Crystal; Symmetry; System; Functional; Result
GaAs grown in a hydrogen ambient (10^−1 bar, 1000 °C, anion share 0.7) with Zn at a doping level of 10^20.7 cm⁻³ and given a post-growth anneal at 475 °C; -; -; HSE (33% exact exchange) defect energies in mass action; "log10 of the holes per cm³ 20.52; log10 of the solubility per cm³ 20.35; supersaturation 0.141 eV"
MnWICl₄; C2, no. 5; -; r²SCAN+U; density 3.76 g/cm³
LiI; Fm3̄m, no. 225; +0.75% (001) biaxial strain; DFT-PBEsol; "energy relative to the unstrained cell 0.349 meV/atom; mean in-plane stress, positive in tension 0.341 GPa"
GaBAs₂; P4̄m2, no. 115; +2.4% (001) biaxial strain; MACE-MPA-0 (machine-learned potential); "energy relative to the unstrained cell 7.447 meV/atom; mean in-plane stress, positive in tension 2.632 GPa"